Q: What does r2SCAN meta-GGA give for Pt_{i} migration in cadmium telluride (CdTe) (net charge 0)?
A: The ΔE_m for 3D migration is 0.51 eV.

Task: estimate the r2SCAN on a learned potential's paths result for Gd vacancy diffusion in bixbyite gadolinia (ion charge: 3, path: the easiest).
Answer: activation barrier for hopping 2.31 eV

Task: estimate the r2SCAN meta-GGA result for S migration by the vacancy mechanism in InP (F-43m) (zinc-blende, on P's site, paired with a vacancy of P, charge 0).
Answer: ΔE_m for 3D migration 2.12 eV and energy at the top of the highest solute-atom jump 1.66 eV

Task: estimate the RPA+ on HSE06's orbitals result for Ru_{i} migration in zinc-blende boron nitride (doubly positive) (remark: this method missed its lab check).
Answer: ΔE_m for three-dimensional migration 3.71 eV

Task: estimate the r2SCAN meta-GGA result for O migration by the vacancy mechanism in LiTaO3 (rhombohedral, charge +2) (remark: not checked against measurements).
Answer: barrier height for a single migration step of 2.79 Å (second-shortest distance) 1.17 eV

Task: estimate the RPA+ on HSE06's orbitals result for N migration by the interstitial mechanism in YOF (rhombohedral, charge -3) (remark: In r2SCAN a form with the displaced host atom further from the guest, or the host further rearranged, lies up to 0.5 eV below the lowest compact form; In r2SCAN the search met a form with two or more host atoms on other elements' sites, 1.3 eV under the path's top; this method missed its lab check).
Answer: migration barrier in the (0 0 1) plane 2.31 eV

Q: What does HSE06 on a learned potential's paths give for O migration by the vacancy mechanism in CaV2O6 (C2/m) (charge: -2, path: the easiest)?
A: The activation barrier for hopping is 0.01 eV.

Q: What does r2SCAN meta-GGA give for B migration by the interstitial mechanism in CaF2 (Fm-3m) (fluorite-type, charge +3) (remark: 1 of the search's elastic bands or relaxations gave no result, which could hide a lower path)?
A: The ΔE_m for 3D migration is 0.83 eV.